DFT results

Nb2Cr3Mo [R-3m], -1% biaxial strain in the (0001) plane; GGA-PBEsol; frequency of the lowest Γ-point optical mode (negative values denote imaginary frequencies): 157.0 cm⁻¹
tetragonal MoN2Ta2W [P4mm], 1 + 1 superlattice; LDA; near-Fermi-level density of states (DOS, window half-width ≈ 0.4 eV): 0.278 states/eV per atom
trigonal BiBr6KPb [P-31c]; r2SCAN shifted to the HSE06 gap+SOC; refractive index in the long-wavelength limit: 2.10; electronic dielectric constant: 4.40; real part of the complex refractive index at 589 nm: 2.25; Δn (long-wavelength limit): 0.034; birefringence at 589 nm: 0.047; Abbe no.: 8.4
triclinic AlPSSe3 [P1]; r2SCAN+rVV10 and r2SCAN; average LO phonon energy: 37 meV
monoclinic Ca2HfN4Zr [P2/m]; r²SCAN; cohesive energy per atom with spin-orbit coupling (SOC): 6.16 eV per atom
orthorhombic As2Rb2Sn [Ibam], electron carriers; HSE06+SOC; S at carrier concentration 1e+18 cm⁻³ and T = 600 K: -476 μV K⁻¹; S at carrier concentration 1e+19 cm⁻³ and T = 600 K: -299 μV K⁻¹; S at carrier concentration 1e+20 cm⁻³ and T = 600 K: -200 μV K⁻¹; S at carrier concentration 1e+21 cm⁻³ and T = 600 K: -117 μV K⁻¹
cubic F3RbTa [Pm-3m], -1.5% biaxial strain in the (001) plane; GGA-PBEsol; frequency of the lowest Γ-point optical mode (negative values denote imaginary frequencies): 72.40 cm⁻¹
rhombohedral F15InZr3 [R-3c]; HSE06; theoretical electronic band gap: 7.95 eV
rhombohedral HfKTe2 [R3m]; PET-OMat-S (machine-learned potential) (remark: without LO-TO splitting); highest-frequency Γ mode without LO–TO splitting: 170 cm⁻¹
orthorhombic BeCl18Li16 [C222]; r²SCAN; modulus of rigidity (G): 9 GPa; Young's modulus of elasticity: 25 GPa
orthorhombic Al6Fe [Cmcm], Na_Al defect (site 2 of 3), 1 in 24; GGA-PBEsol; ΔE_sub: 1.42 eV
zircon-type GdO4V; HSE06 (remark: the magnetic order is undecided); net magnetization: 0.00 μ_B/atom
tetragonal Al3MnRh2 [P4/mmm], +1.5% biaxial strain in the (001) plane; HSE06; V/N: 13.9 Å^3/atom
monoclinic GeS4Sr2 [P21/m]; r2SCAN+rVV10 and r2SCAN; average electronic dielectric constant: 4.63
tetragonal FePt12Sn3 [P4/mmm]; r²SCAN; minimum iron–platinum bond distance d_min: 2.74 Å; minimum Pt–Pt interatomic distance: 2.74 Å; minimum platinum–tin bond distance d_min: 2.82 Å
BaCaEuSb2 [Cmc21]; HSE06; theoretical direct band gap: 0.59 eV
monoclinic Ag2I8KLi4Na [Cm]; HISS; effective mass of electrons: 0.35 m_e
trigonal NaNpO6Pt [P-31c]; r²SCAN; V/N: 13.7 Å^3/atom
tetragonal BCaLiN2 [I-4m2]; N12; static dielectric constant κ: 12.9
orthorhombic STe4Zn5 [Imm2]; GGA-PBEsol; orientationally averaged effective hole mass (harmonic average): 0.358 m_e; G_VRH: 25.69 GPa; polycrystalline Young's modulus (Hill): 66.50 GPa; Hill-averaged Poisson ratio: 0.294; speed of sound (longitudinal, polycrystalline): 3.982 km/s
monoclinic BGa7N8 [Cm]; r²SCAN; ρ_calc: 5.98 g/cm3; energy above the convex hull of competing phases: 136 meV/atom; cohesive energy of the solid: 4.63 eV per atom
C12H14N4O6Cd [P-1]; GW (G0W0 from HSE06); theoretical electronic band gap: 5.72 eV
monoclinic C4S6 [P21/c], -1% biaxial strain in the (010) plane; r2SCAN+D3(BJ); theoretical minimum vertical band gap: 1.808 eV
orthorhombic AlN2Sc [Pna21]; r²SCAN; V/N: 12.1 Å^3/atom